r2SCAN+rVV10 run on AgTaWO6 [Ima2, orthorhombic] finished: unit cell volume (36 atoms) = 550.8 Å³, volume per atom = 15.30 Å³
r2SCAN+rVV10 run on Nb3As4 [Cm, monoclinic] finished: unit cell volume = 494.5 Å³, number of atoms in the cell = 28
r²SCAN run on ZrAuGa [P63/mmc, hexagonal] finished: unit cell volume = 109.0 Å³, number of atoms in the cell = 6
PBEsol run on Hf2Nb2WC5 [R3m, rhombohedral] finished: unit cell volume (hexagonal axes) = 676.1 Å³, number of formula units Z = 6, volume per atom = 11.27 Å³
r²SCAN run on Rh6Cu5Sb [Cmmm, orthorhombic] finished: unit cell volume (24 atoms) = 320.9 Å³
r²SCAN run on TlCoRhO4 [Pnma, orthorhombic] finished: unit cell volume = 350.6 Å³, number of atoms in the cell = 28, volume per atom = 12.52 Å³
r2SCAN+rVV10 run on InIrCl6 [C2, monoclinic] finished: unit cell volume = 388.2 Å³, number of formula units Z = 2
SevenNet-l3i5 (machine-learned potential) run on LuInCr2O8 [P-3m1, trigonal] finished: unit cell volume (Z = 1) = 217.0 Å³
r²SCAN run on Mn2FeAl2 [I4/mmm] finished: unit cell volume = 131.3 Å³, number of formula units Z = 2
MACE-MPA-0 (machine-learned potential) run on YAlO3 [Pnma] finished: unit cell volume (20 atoms) = 209.6 Å³
PBEsol run on AlB2-type hafnium diboride [P6/mmm, hexagonal] finished: unit cell volume (3 atoms) = 29.26 Å³
r²SCAN run on HfZrSn2As2 [I-4m2, tetragonal] finished: unit cell volume = 1036 Å³, number of atoms in the cell = 48
LAK run on Zn2P2S6 [C2/m] finished: unit cell volume = 419.8 Å³, number of formula units Z = 2, volume per atom = 20.99 Å³
PBEsol run on ZnSb2 [I4122] finished: unit cell volume (Z = 4) = 320.0 Å³
vdW-DF-C09 run on Tl4Ga4SSe7 [Pm, monoclinic] finished: unit cell volume = 439.1 Å³, number of formula units Z = 1
PBEsol run on ScCoGa [Cmcm] finished: unit cell volume (Z = 8) = 348.5 Å³
r²SCAN run on AlIn5P2As3Sb [P1, triclinic] finished: unit cell volume (12 atoms) = 330.3 Å³
r2SCAN+rVV10 run on Cs5BaI6 [C2/m] finished: unit cell volume = 1279 Å³, number of formula units Z = 2
r²SCAN run on LaNiPdZn [R3m, rhombohedral] finished: unit cell volume (hexagonal axes, Z = 3) = 231.5 Å³, volume per atom = 19.29 Å³
r²SCAN run on TaAl2 [Pnma, orthorhombic] finished: unit cell volume = 192.0 Å³, number of atoms in the cell = 12
rev-vdW-DF2 run on WMo3Se6Te2 [P3m1, trigonal] finished: unit cell volume = 260.2 Å³, number of atoms in the cell = 12, volume per atom = 21.68 Å³
PBEsol run on TiNbMo4 [P-3m1, trigonal] finished: unit cell volume = 93.52 Å³, number of formula units Z = 1
r²SCAN run on SrLaCu2Sb2 [P-3m1] finished: unit cell volume (Z = 1) = 152.9 Å³
PBEsol run on PtNiGeSi [Pmc21, orthorhombic] finished: unit cell volume = 111.9 Å³, number of formula units Z = 2
TPSS run on Y5InN6 [P2/m, monoclinic] finished: unit cell volume = 173.0 Å³, number of atoms in the cell = 12, volume per atom = 14.42 Å³
PBEsol run on germanium nitride (Ge3N4) [I-43d, cubic] finished: unit cell volume (Z = 4) = 315.5 Å³
MACE-MPA-0 (machine-learned potential) run on Sc5Sn3 [P63/mcm, hexagonal] finished: unit cell volume = 378.3 Å³, number of formula units Z = 2
r2SCAN+SOC run on Mo2Ru3Al2Rh [Amm2, orthorhombic] finished: unit cell volume (Z = 2) = 227.6 Å³
EAM (force field) run on copper (Cu) [Fm-3m, cubic] finished: unit cell volume = 47.24 Å³, number of atoms in the cell = 4
PBEsol+D3 run on anti-Ruddlesden-Popper Ba4Bi2O finished: unit cell volume = 497.0 Å³, number of atoms in the cell = 14
MACE-MPA-0 (machine-learned potential) run on BaCaTi2O6 [P4mm] finished: unit cell volume (10 atoms) = 127.9 Å³
PBE run on Fe3Ag [Pm-3m, cubic] finished: unit cell volume = 53.59 Å³, number of formula units Z = 1, volume per atom = 13.40 Å³